First-principles data

Within r2SCAN, Pd2BeZn (P4/mmm) is found to have a crystallographic density D_x of 9.49 g cm⁻³, a cohesive energy (E_coh) of 3.94 eV per atom and a DOS at the Fermi level of 0.198 per eV per atom.

Within r²SCAN+U, CaMnTc2O6 (R3) is found to have a crystallographic density D_x of 5.62 g cm⁻³ and an energy relative to the most stable decomposition products of 38 meV per atom.

Sr2YNbO6 (Fm-3m) was studied in r2SCAN, where its crystallographic density D_x equals 5.18 g cm⁻³, its energy relative to the most stable decomposition products equals 69 meV per atom and its cohesive energy (E_coh) equals 6.44 eV per atom.

NiSeO4 (Cmcm) was studied in r2SCAN, where its crystallographic density D_x equals 4.82 g cm⁻³, its energy relative to the most stable decomposition products equals -53 meV per atom and its cohesive energy (E_coh) equals 3.97 eV per atom. In the lab, it shows a density of 4.808 g/cm³ (NiSO4 type, 298 K, X-ray density, X-ray powder diffraction).

CdPb3 (Pm-3m) was studied in r2SCAN, where its crystallographic density D_x equals 10.42 g cm⁻³, its mean distance to the closest neighbouring atom equals 3.459 angstrom, its unit cell dimension a equals 4.891 angstrom, its mean interatomic distance between lead and its 12 nearest neighbouring atoms equals 3.459 angstrom and its mean interatomic distance between cadmium and its 12 nearest neighbouring atoms equals 3.459 angstrom.

FeCu2Be3 (P4/mmm) was studied in r2SCAN, where its crystallographic density D_x equals 6.09 g cm⁻³, its cohesive energy (E_coh) equals 4.07 eV per atom and its DOS at the Fermi level equals 0.298 per eV per atom.

CaMnNi4 (F-43m) was studied in r2SCAN, where its crystallographic density D_x equals 6.71 g cm⁻³, its energy relative to the most stable decomposition products equals 69 meV per atom, its cohesive energy (E_coh) equals 4.10 eV per atom and its DOS at the Fermi level equals 0.58 per eV per atom.

BaCaSiSe2S2 (Pnma) was studied in r2SCAN, where its crystallographic density D_x equals 3.55 g cm⁻³ and its cohesive energy (E_coh) equals 4.52 eV per atom.

LuCoZnGa4 (Pmm2) was studied in r2SCAN, where its crystallographic density D_x equals 8.43 g cm⁻³, its energy relative to the most stable decomposition products equals 11 meV per atom, its cohesive energy (E_coh) equals 3.52 eV per atom and its DOS at the Fermi level equals 0.32 per eV per atom.

Y5PtTe4 (C2/m) was studied in r²SCAN+rVV10, where its crystallographic density D_x equals 6.70 g cm⁻³, its cohesive energy (E_coh) equals 5.34 eV per atom and its DOS at the Fermi level equals 0.489 per eV per atom.

KScO2 (P6_3/mmc) was studied in r²SCAN+rVV10, where its crystallographic density D_x equals 3.57 g cm⁻³, its energy relative to the most stable decomposition products equals -126 meV per atom and its cohesive energy (E_coh) equals 5.80 eV per atom. Experimentally, KScO2 (α-NaFeO2 type, R-3m) has a density of 3.46 g/cm³ (powder).

NaGeO(AsO4) (Pnma) was studied in r2SCAN, where its crystallographic density D_x equals 4.53 g cm⁻³, its energy relative to the most stable decomposition products equals 68 meV per atom and its cohesive energy (E_coh) equals 4.39 eV per atom.

ThIrAs (P6_3mc) was studied in PBE, where its crystallographic density D_x equals 12.95 g cm⁻³, its energy relative to the most stable decomposition products equals -55 meV per atom, its cohesive energy (E_coh) equals 6.60 eV per atom and its DOS at the Fermi level equals 0.23 per eV per atom.

Within r2SCAN, Tc5Si3 (I4/mcm) is found to have a crystallographic density D_x of 8.97 g cm⁻³, an energy relative to the most stable decomposition products of 24 meV per atom, a cohesive energy (E_coh) of 6.09 eV per atom and a DOS at the Fermi level of 0.82 per eV per atom. As measured, Tc5Si3 (phase not stated) has a density of 8.968 g/cm³ (X-ray).

Within r2SCAN, TlLaTe2 (P6_3/mmc) is found to have a crystallographic density D_x of 6.44 g cm⁻³ and an energy relative to the most stable decomposition products of 11 meV per atom.

Within r²SCAN+rVV10, MnBe2P2 (Ibam) is found to have a crystallographic density D_x of 2.94 g cm⁻³, an energy relative to the most stable decomposition products of 77 meV per atom and a cohesive energy (E_coh) of 4.00 eV per atom.